First-principles data

formula, space group, functional, result
tetragonal intermetallic MnCoGa₂, #123, r2SCAN + SOC, μ_orb of Co (spins ∥ c) 0.055 μ_B; μ_orb of Co (spins ∥ a) 0.077 μ_B
orthorhombic KCo₄P₃O₁₂, #58, r2SCAN+U shifted to the HSE06 gap, "refractive index n along [100] at λ = 589 nm 1.71; n (E ∥ b, λ = 589 nm) 1.69; n (E ∥ c, λ = 589 nm) 1.71"
tetragonal LaRuCrSi₂ (lanthanum ruthenium chromium silicide), #119, DFT (r2SCAN), bulk elastic modulus 114 GPa
C15 NbCo2, Fd-3m, r2SCAN + SOC, μ_orb of Co (spins ∥ a) 0.075 μ_B